Simulation summary

r2SCAN+rVV10 shifted to the HSE06 gap predicts that AlS (C2/m) has a refractive index at long wavelengths of 2.30, an electronic permittivity of 5.29, a refractive index at 589 nm of 2.41, a birefringence at long wavelengths of 0.108, a birefringence at 589 nm of 0.129 and an onset of direct absorption at 1 per μm of 3.66 eV.
r2SCAN + spin-orbit coupling gives electron carriers in Sn<sub>2</sub>Sb<sub>2</sub>Te<sub>5</sub> (P-3m1) (remark: The undoped crystal's own electrons and holes change the coefficient by 10 μV/K or more up to 10¹⁸ per cm³ at 300 K, up to 10¹⁹ at 600 K and up to 10²⁰ at 900 K, and the second set's often at heavier doping and lower temperature too. Those values, of which some even have their sign reversed, hang on the gap, and on giving electrons and holes the same relaxation time. r2SCAN usually makes a gap too narrow. HSE06 gives these bands a gap of 0.15 eV) a Seebeck coefficient at 600 K (doping 1e+18 per cm³) of 148 μV/K and a Seebeck coefficient at 600 K (doping 1e+20 per cm³) of -123 μV/K.
r2SCAN+rVV10 gives W(110) on a MnP-type PtSi(210) substrate a work of separation of 3.74 J/m², a work of adhesion (at most twice the metal's surface energy) of 3.74 J/m², a contact angle of 93 degrees and a spacing of 1.89 Å.
r2SCAN+rVV10 with HSE06 band edges predicts that Au(111) on In2O3(01−12) (corundum structure) has an electron barrier of 0.38 eV.